Calculated properties

- C7H11LaN10O6 (I212121): r²SCAN+rVV10 shifted to the HSE06 gap static refractive index n(0) 1.72, ε_∞ 2.96, 589 nm refractive index 1.76, birefringence Δn at long wavelengths 0.247, Δn(589 nm) 0.275, Abbe number V_d 27